Calculated properties

Experimentally, TeSbI (phase not stated) has an optical gap of 1.25 eV (along c, E parallel to c). Within HSE06+D3(BJ), TeSbI (space group P3m1, no. 156) is found to have a computed bandgap of 1.23 eV. RbCuS (space group Cmcm, no. 63) was studied in HSE06 hybrid DFT, where its computed bandgap equals 2.68 eV. Sc$_2$GaAlO$_6$ (space group P31m, no. 157) was studied in HSE06+D3, where its computed bandgap equals 5.53 eV. Within r²SCAN+rVV10, Cs2CrU2S6 (space group C2/m) is found to have a computed bandgap of 0.00 eV. Lu$_4$Hf$_3$O$_{12}$ (space group P-1, no. 2) was studied in HSE06 hybrid DFT, where its computed bandgap equals 6.20 eV. Within HSE06 hybrid DFT, Zr$_2$WAl$_2$ (space group P4/mbm, no. 127) (same cell size and shape as Zr$_2$WSi$_2$) is found to have a computed bandgap of 0.00 eV. Experimentally, Nb2O5 (phase not stated) has a band gap of 3.4 eV (n-type). Within HISS, N-Nb$_2$O$_5$ (space group C2/m, no. 12) (+2% biaxial (001) strain at constant perpendicular cell length) is found to have a computed bandgap of 3.75 eV. Li$_5$GeP$_3$ (space group P2$_1$/c, no. 14) was studied in HSE06 hybrid DFT, where its computed bandgap equals 1.52 eV. Within r²SCAN+U+rVV10, HgCrCl$_3$ (space group R-3, no. 148) is found to have a computed bandgap of 0.00 eV. Cs$_2$RbHoCl$_6$ (space group P2$_1$/c, no. 14) was studied in HSE06 hybrid DFT (remark: 4f levels left out), where its computed bandgap equals 6.79 eV. C$_{19}$H$_{14}$F$_6$N$_2$ (space group P-1, no. 2) (at 1 GPa) was studied in HSE06+D3, where its computed bandgap equals 2.60 eV. Within HSEsol, Cd$_2$SSe (space group R3m, no. 160) ((0001) biaxial strain, ε = +3%) is found to have a computed bandgap of 1.42 eV. GaPSe$_2$S$_2$ (space group P222, no. 16) was studied in an optimally tuned hybrid with spin-orbit coupling, where its computed bandgap equals 3.57 eV. Within DD-PBE0, RbYTe$_2$ (space group R-3m, no. 166) is found to have a computed bandgap of 2.18 eV. Ru$_7$Ir (space group P4/mmm, no. 123) was studied in HSE06 hybrid DFT, where its computed bandgap equals 0.00 eV. Within HISS, PtRuCuAl (space group P42/mmc) (on the lattice of PtAgCuAl) is found to have a computed bandgap of 0.00 eV.